Formula & Symmetry & Case & Theory & Remark & Result & measured \\
\hline
Ru1 Ta1 V1 W1 & P4mm & -3% axial strain in the [110] direction & GGA-PBEsol & - & atomic volume 14.7 Å^3/atom & - \\
Mn1 O6 Sn1 Te1 & P321 & - & r2SCAN+U and HSE06 & - & frequency of the highest polar LO mode 763 cm⁻¹ & - \\
Cu3Si & I4/mmm & - & r²SCAN & - & unscreened plasma energy of the conduction electrons 8.07 eV; ħω of the lowest plasmon 18.84 eV; plasmonic FOM (−Re ε/Im ε) at 633 nm 0.91; solar absorptance of an opaque sample 26 %; visible light transmission (VLT) through a 10 nm film 34 %; hyperbolic bandwidth 0.00 eV & - \\
Br2 Cl2 Cu1 Rb2(001) & Cmce & d_slab = 10.7 Å & r²SCAN & - & avg. NN distance r_NN 2.623 Å; vertical distance between the film's topmost and bottommost nuclei 10.23 Å; shortest interatomic contact 2.229 Å & - \\
Al1 B1 N2 & P3m1 & -1% (0001) biaxial strain & GGA-PBEsol & without LO-TO splitting & highest Γ-point phonon frequency 1022 cm⁻¹ & - \\
scandium vanadate & P2/c & - & r²SCAN & - & m_e* (DOS) 6.6 m₀; effective conduction band density of states (300 K) 4.3e+20 cm⁻³; E_CB2 − E_CB1 0.21 eV; valence-band hole effective mass 1.7 m₀; density of states effective mass of holes 2.6 m₀; N_v at 300 K 1e+20 cm⁻³ & - \\
C4H10N2O2 & Pnma & - & r2SCAN+rVV10 shifted to the HSE06 gap & - & refractive index at 589 nm for light polarized along a 1.44; real part of the refractive index for E ∥ b at 589 nm 1.64; n (E ∥ c, λ = 589 nm) 1.50 & - \\
Br7 S1 Ta3 & Cm & point defect Cl(Br), 4b (0.18 0.25 0.27), allowed μ_i giving the lowest defect E_form & r2SCAN+rVV10 with HSE06 band edges & - & defect formation energy at the valence band maximum (q = 0) 0.01 eV & - \\
Co3 Fe1 N2 Ni2 Zn2 & Fmmm & - & r²SCAN & - & average distance between Co and its 2 nearest neighbours 1.864 Å & - \\
Cr1 F6 Tl2 & P-3m1 & - & r2SCAN+U & - & Cr spin moment magnitude (with SOC) 1.64 Bohr magnetons & - \\
HfSiO4 & I41/amd & B on O's site & DD-RSH-CAM & further charges may be stable & ZPL (h⁺ capture at q = 0) 5.65 eV; E_rel (h⁺ capture at q = 0) 2.50 eV; average phonon energy ⟨ħω⟩ for hole trapping at a defect of charge 0 45 meV; lower bound on the electron–phonon coupling strength (Huang–Rhys S) for hole capture at defect charge 0 56.0; classical activation barrier to radiationless hole capture at a centre of charge 0 0.99 eV; PL peak position for radiative hole capture by the 0 charge state 3.14 eV & - \\
In1 O1 Y2 Zr1 & P4/mmm & - & r²SCAN & - & electric field gradient V_zz at Zr -10.3 ×10²¹ V/m²; Zr quadrupolar asymmetry parameter η_Q 0.00; absolute value of eQV_zz/h at the zirconium nucleus 43.8 MHz; maximum zirconium nuclear quadrupole resonance (NQR) frequency 13.1 MHz; electric field gradient V_zz at In -3.56 ×10²¹ V/m² & - \\
Po2 V1(201) & C2/m & - & r2SCAN+rVV10 & perhaps lowered by a distortion & surface formation energy 0.57 J m-2 & - \\
La2Mg6Ge3 & P-62m & - & r²SCAN & - & per-atom electron population of the occupied Ge(4p) states 3.9; centroid of the occupied Ge 4p PDOS (E_F = 0) -2.37 eV & - \\
Au1 Sb1 Se1 & Pca21 & - & r2SCAN+rVV10 & - & electron effective mass m* 0.26 m₀ & - \\
calcium orthovanadate & C2/c & - & r²SCAN & - & net spin moment 0.00 μB/atom & - \\
Ag2 Br4 Mg1 & I-42m & - & HSE06 & - & calculated band gap 3.49 eV & - \\
lanthanum hafnium oxide & Cmc21 & - & r²SCAN & - & formation energy from the elements -3.81 eV per atom & - \\
Ru1 Ta3 & P4/mmm & - & r²SCAN & - & ab-plane electron-phonon resistivity at 300 K 6.955 micro-ohm cm; c-axis ρ_e-ph at 300 K 12.28 micro-ohm cm; electron-phonon coupling constant λ 0.203; electron mean free path (EMFP) at 300 K 17.20 nm & - \\
cubic InSb (110)/orthorhombic P (010) interface & - & - & r2SCAN+rVV10 with HSE06 band edges & - & barrier height for holes going from InSb to P -0.12 eV; barrier height for electrons going from P to InSb -0.43 eV & - \\
potassium copper trifluoride & P4/mbm & calculated at 300 K & r²SCAN & - & single-grain lattice thermal conductivity κ_l (a axis, 100 nm grain) 1.6 W/m-K; phonon thermal conductivity in the b direction inside one 100 nm grain 1.6 W/m-K; lattice thermal conductivity along the c axis within a single 100 nm grain 2.4 W/m-K & - \\
Cr1 Mn1 Nb2 & P4/mmm & - & r²SCAN & - & minimum Nb–Cr interatomic distance 2.66 Å; minimum Nb–Mn interatomic distance 2.66 Å & - \\
Ga3 Ge1 Pd2 Sc2 & Cm & - & r²SCAN & - & electric field gradient V_zz at Ge 4.60 ×10²¹ V/m²; Ge quadrupolar asymmetry parameter η_Q 0.58; absolute value of eQV_zz/h at the germanium nucleus 21.8 MHz; maximum germanium nuclear quadrupole resonance (NQR) frequency 3.53 MHz & - \\
SrLa & P-3m1 & - & r2SCAN-L & - & density of states N(E) averaged over approximately E_F ± 0.2 eV 1.504 states/eV per atom & - \\
As1 O4 P1 & Pnma & - & r2SCAN+rVV10 shifted to the HSE06 gap & - & refractive index extrapolated to infinite wavelength 1.79; electronic contribution to the dielectric constant 3.22; index of refraction n for 589 nm light 1.82; birefringence Δn at long wavelengths 0.053; 589 nm birefringence 0.059; ν_d 47 & - \\
Bi1 Cu1 S2 & R-3m & - & GGA-PBEsol & doubtful: the gap is so narrow that the bands may be crossed or inverted & calculated band gap 0.10 eV & Bi1 Cu1 S2 (Pnma): band gap = 1.65 eV \\
Ge1 O6 Se2 & Pa-3 & point defect v(O) & HSE06 & - & trap level E_t − E_v (2+/+) 1.34 eV; trap depth E_c − E_t (2+/+) 3.75 eV; trap level E_t − E_v (+/0) 2.56 eV; trap depth E_c − E_t (+/0) 2.53 eV; trap level E_t − E_v (0/-) 4.74 eV; trap depth E_c − E_t (0/-) 0.35 eV & - \\
Tb3CuSnS7 & P63 & Sn on Tb's site & r2SCAN with HSE06 band edges & - & ZPL energy for electron capture by the 0 charge state 1.79 eV; lattice reorganization energy λ (e⁻ capture, initial q = 0) 0.36 eV; average phonon energy ⟨ħω⟩ for electron trapping at a defect of charge 0 27 meV; lower bound on the HR factor for electron capture at charge 0 13.1; classical barrier for nonradiative electron capture in the 0 charge state 1.43 eV; luminescence peak if a centre of charge 0 captures an electron radiatively 1.43 eV & - \\
barylite-1O (BaBe2Si2O7) & - & point defect N(O), on the 2a site, fractional coordinates 0, 0.78, 0.41 & r2SCAN with HSE06 band edges & - & trap depth E_c − E_t (3+/2+) 7.32 eV; trap level E_t − E_v (0/-) 2.76 eV; trap depth E_c − E_t (0/-) 4.88 eV & - \\
Ni4Rh4Cu & I4/mmm & - & r2SCAN+SOC & - & m_orb(Ni) for M ∥ c 0.061 Bohr magnetons; orbital moment per Ni atom (M ∥ a) 0.054 Bohr magnetons & - \\
bismuth(III) sulfide & C2/m & - & r2SCAN+rVV10 shifted to the HSE06 gap & - & refractive index extrapolated to infinite wavelength 3.47; electronic contribution to the dielectric constant 12.0; index of refraction n for 589 nm light 4.32; birefringence Δn at long wavelengths 0.132; 589 nm birefringence 0.236; photon energy hν at the 1 per micron onset of direct absorption 1.81 eV & Bi2S3 (orthorhombic, Pnma): electronic permittivity = 10.9 \\
α2-Ti3Al (0001) covered by WC-type MoP (0001) & - & - & r2SCAN+rVV10 & - & work of separation W_sep 5.12 J m-2; closest atomic contact across the interface 2.49 Å; contact potential difference (CPD) -0.19 eV & - \\